Simulation summary

We ran Stillinger-Weber (force field) on Cd2ZnTe3 [P3m1, trigonal] and found that its volume of the unit cell is 191.7 Å³ and its number of atoms in the cell is 6.

When LiNbO3-type LiTaO3 is calculated with PW91, the conventional cell volume (hexagonal axes, Z = 6) is 325.9 Å³ and the volume per atom is 10.86 Å³.

When BaSrTi2O6 [R3m, rhombohedral] is calculated with rigid-ion Morse (force field) (remark: doubtful), the volume of the unit cell (hexagonal axes, 30 atoms) is 373.9 Å³.

When SrIn2P2 [P63/mmc, hexagonal] is calculated with DFT (r2SCAN), the unit-cell volume (Z = 2) is 264.1 Å³.

When SnMo2CGe2 [I-4m2, tetragonal] is calculated with DFT (PBEsol), the unit cell volume (Z = 2) is 227.5 Å³ and the volume per atom is 18.96 Å³.

When SrAu2O2 [I41/amd, tetragonal] is calculated with r²SCAN+rVV10, the cell volume (Z = 4) is 342.0 Å³.

We ran DFT (r2SCAN) on Sr2HoRuO6 [P21/c, monoclinic] and found that its cell volume is 271.8 Å³ and its number of formula units Z is 2.

When NaLi2VO4 [I-42m] is calculated with DFT (r2SCAN), the unit cell volume is 180.3 Å³, the number of atoms in the cell is 16 and the volume per atom is 11.27 Å³.

We ran PET-OMat-S (machine-learned potential) on TiMnO4 [Cmmm, orthorhombic] and found that its cell volume V (Z = 2) is 122.5 Å³.

We ran r²SCAN+U+rVV10 on KFeF4 [Pnma] and found that its conventional cell volume (48 atoms) is 706.1 Å³.

We ran DFT (PBE) on Ta3SiC4 [P-43m, cubic] and found that its unit cell volume is 106.6 Å³ and its number of atoms in the cell is 8.

We ran DFT (PBEsol) on Pt4Si3Ge [Pm, monoclinic] and found that its volume of the conventional unit cell is 121.8 Å³ and its number of formula units Z is 1.

When Pd2Ni4ZnCd5 [I4/mmm] is calculated with DFT (PBEsol), the cell volume V is 350.8 Å³, the number of formula units Z is 2 and the volume per atom is 14.62 Å³.

When Mg4Se3S [P-43m, cubic] is calculated with r²SCANh, the cell volume is 201.1 Å³ and the number of formula units Z is 1.

We ran hybrid DFT (HSE06) on NiAu5 [Cmmm, orthorhombic] and found that its unit cell volume is 197.2 Å³ and its number of formula units Z is 2.

When FeIr3 [P63/mmc, hexagonal] is calculated with DFT (r2SCAN), the unit cell volume is 110.1 Å³, the number of atoms in the cell is 8 and the volume per atom is 13.76 Å³.